First-principles data

| Crystal | Symmetry | Case | Theory | Remark | Result |
|---|---|---|---|---|---|
| Al2CS | I-42d | interstitial S (S_i) | r2SCAN with HSE06 band edges | - | zero phonon line (hole capture at charge 0) 1.50 eV; relaxation energy (hole capture at charge 0) 1.32 eV |
| GeO4Ti | P2_1/c | substitutional Cr on the Ti site (CrTi) | r2SCAN with HSE06 band edges | - | zero phonon line (electron capture at charge 0) 1.67 eV; relaxation energy (electron capture at charge 0) 0.80 eV; mean phonon energy (electron capture at charge 0) 82 meV; lower bound on the Huang Rhys factor (electron capture at charge 0) 9.8; emission peak if radiative (electron capture at charge 0) 0.87 eV |
| CaMg3SiN4 | I41/a | Sm on Ca's site | r2SCAN with HSE06 band edges | further charges may be stable | zero phonon line (hole capture at charge 0) 3.18 eV; relaxation energy (hole capture at charge 0) 0.67 eV; mean phonon energy (hole capture at charge 0) 56 meV; lower bound on the Huang Rhys factor (hole capture at charge 0) 12.1; classical barrier to nonradiative capture (hole capture at charge 0) 2.33 eV; emission peak if radiative (hole capture at charge 0) 2.50 eV |
| neodymium sulfate hydroxide (Nd(SO4)(OH)) | P2_1/c | substitutional Ca on the Nd site (CaNd) | r2SCAN with HSE06 band edges | further charges may be stable | zero phonon line (electron capture at charge 0) 5.54 eV; relaxation energy (electron capture at charge 0) 1.79 eV; mean phonon energy (electron capture at charge 0) 71 meV; classical barrier to nonradiative capture (electron capture at charge 0) 1.95 eV; emission peak if radiative (electron capture at charge 0) 3.74 eV; emission width at 300 K (electron capture at charge 0) 0.90 eV |